SnCdAsSb [No. 24]
functional: GGA-PBEsol
volume of the conventional unit cell (16 atoms): 495.8 Å³